First-principles data

* Zr4Co2In5 (P2/m): PBEsol cell volume V (11 atoms) 216.4 Å³